{"compound": "C8H10F3N3O4", "space_group": "#1", "method": "r2SCAN+rVV10", "electron mass (at 3° from [1−10]) [m_e]": 12, "electron mass (at 28° from the normal to the bc plane) [m_e]": 17}
{"compound": "Ca2P2Se6", "space_group": "R-3", "method": "r2SCAN+rVV10", "electron mass (in the ab plane) [m_e]": 0.62, "electron mass (along c) [m_e]": 16}
{"compound": "LuBiCl6", "space_group": "#5", "method": "r2SCAN+rVV10", "electron mass (along b) [m_e]": 3.0, "electron mass (along a) [m_e]": 3.5, "electron mass (normal to the ab plane) [m_e]": 19}
{"compound": "RbPaO2S", "space_group": "#99", "method": "r²SCAN", "electron mass (in the ab plane) [m_e]": 12, "electron mass (along c) [m_e]": 6.9}